First-principles data

| Crystal | Symmetry | Method | ΔE_hull [meV atom⁻¹] | Cohesive energy E_c [eV/atom] | DOS at E_F [per eV per atom] | Bare electronic specific heat coefficient γ [mJ/(mol K²)] | D_calc [g/cm3] | Formation energy E_f calculated with spin–orbit coupling (SOC) [eV/atom] |
|---|---|---|---|---|---|---|---|---|
| In3Te | Imma | r2SCAN+rVV10 | 54 | 2.78 | 0.36 | 3.40 | 6.90 | -0.163 |
| Ta2Fe3Rh | P63/mmc | r²SCAN | 63 | 6.05 | 0.89 | 12.54 | 12.5 | -0.162 |